Calculated properties

| Crystal | Symmetry | experiment | Method | Result |
|---|---|---|---|---|
| MgTi2O4 | P1 | - | HSE06 | calculated minimum direct energy gap 2.04 eV |
| ZnPtIrO6 | P-31c | - | HSE06 | calculated minimum direct energy gap 1.19 eV |
| Ba3InCmS6 | R-3c | - | r2SCAN+rVV10 | calculated minimum direct energy gap 2.85 eV |
| C24H30Fe4O14 | P-1 | - | HSE06 | calculated minimum direct energy gap 1.62 eV |
| Li2ScHO2 | P-3m1 | - | HSE06 | calculated minimum direct energy gap 4.95 eV |
| AgMnO4 | P2_1/c | - | GW (G0W0 from r2SCAN) | calculated minimum direct energy gap 1.39 eV; Z_VBM 0.65; Z factor at the conduction band edge 0.63; calculated E_g (with SOC) 1.38 eV; calculated E_g^dir (with SOC) 1.38 eV |
| MnF2 | Pbcn | MnF2 (rutile, P42/mnm): band gap 9.0 eV | GW (G0W0 from r2SCAN) | calculated minimum direct energy gap 6.24 eV; calculated E_g (with SOC) 6.07 eV; Z_VBM 0.77; Z factor at the conduction band edge 0.86 |
| Li4FeTaO6 | C2 | - | HSE06 | calculated minimum direct energy gap 3.93 eV; calculated E_g (with SOC) 3.85 eV |